TiTa2S6 (P-31m) was studied in vdW-DF-cx, where its net moment equals 0.00 μB/formula unit. Within HSE06, Tl2Cu2SnSe4 (C222) is found to have a magnetic moment of 0.00 μB/formula unit. HgTlSi7As (R3m, no. 160) was studied in r2SCAN+rVV10, where its magnetic moment equals 0.00 μB/formula unit. Cu2CoGeO5 (C2/m) was studied in optB88-vdW (remark: another spin order may be lower), where its total spin moment per formula unit equals 2.74 μB. Within r2SCAN+U, Rb2NaCrO4 (P21, no. 4) is found to have a total magnetic moment per formula unit of 1.00 μB. Within HSE06, HfTi2VO8 (Imm2, no. 44) (remark: another spin order may be lower) is found to have a magnetic moment of 1.00 μB per formula unit. Within r2SCAN, CaVRh2 (P4/mmm, no. 123) is found to have a total spin moment per formula unit of 0.78 μB. V6CoAu (Pm-3, no. 200) was studied in r2SCAN, where its net moment equals 0.46 μB/formula unit. NiMoN2 (P-6m2, no. 187) was studied in r2SCAN (remark: the magnetic order is undecided), where its magnetic moment equals 0.4 μB/formula unit. LiVO3 (C2/c, no. 15) was studied in r2SCAN+rVV10, where its total spin moment equals 0.00 μB per formula unit. InIrO4 (P2/c, no. 13) was studied in r2SCAN, where its net moment equals 0.00 μB per formula unit. Within r2SCAN, ScZr2OsCu2 (P-3m1) is found to have a net magnetic moment of 0.00 μB/formula unit. Within r2SCAN, LaAgO3 (Pnma) is found to have a net moment of 0.00 μB/formula unit. BeCO3 (P3121, no. 152) was studied in r2SCAN, where its magnetic moment per formula unit equals 0.00 μB. MgCrO2 (P4/mmm) was studied in PBEsol (remark: not the ground state), where its magnetic moment per formula unit equals 2.10 μB. ScFe4B4 (P21/m, no. 11) was studied in r2SCAN, where its total spin moment equals 3.48 μB per formula unit. Within r2SCAN+rVV10, Li7Ag2As3 (P63/m, no. 176) is found to have a net magnetic moment of 0.00 μB/formula unit. Within r2SCAN, TbY3Al8 (R3m, no. 160) (remark: 4f moments left out) is found to have a total magnetic moment of 0.00 μB per formula unit. Within r2SCAN+rVV10, GaTeBr (P-3m1, no. 164) is found to have a net magnetic moment per formula unit of 0.00 μB. MnCoNiGa (F-43m) was studied in r2SCAN, where its net magnetic moment equals 5.05 μB/formula unit. GaHf4N3 (P63/mmc, no. 194) was studied in r2SCAN, where its total magnetic moment equals 0.00 μB per formula unit. Within HSE06, ZrVAs2 (P63mc, no. 186) (remark: not the ground state) is found to have a net moment per formula unit of 2.58 μB. Within r2SCAN, Sr3Zn2Ga2As2O5 (I4/mmm) is found to have a net moment per formula unit of 0.00 μB. CuO (P4/mbm, no. 127) was studied in r2SCAN+U, where its total spin moment per formula unit equals 0.5 μB. NbTiO4 (I-4m2, no. 119) was studied in BLYP, where its magnetic moment equals 0.64 μB/formula unit. SrBi2O6 (P-31m, no. 162) was studied in r2SCAN, where its magnetic moment equals 0.00 μB per formula unit. Within r2SCAN, LaBe2H7 (P41212, no. 92) is found to have a total spin moment of 0.00 μB/formula unit. Zr3Pd4Bi4 (I-42m) was studied in r2SCAN, where its total magnetic moment equals 0.00 μB/formula unit. Within PBE, TaIr3 (P63/mmc, no. 194) is found to have a total spin moment of 0.00 μB/formula unit. ZrMo3Fe3Ge6 (Cmm2, no. 35) was studied in PBE (remark: not the ground state), where its magnetic moment equals 7.03 μB per formula unit. Si7C (P-43m, no. 215) was studied in r2SCAN, where its magnetic moment equals 0.00 μB/formula unit. GdSI (Pmmn, no. 59) was studied in r2SCAN+rVV10, where its net magnetic moment per formula unit equals 0.00 μB.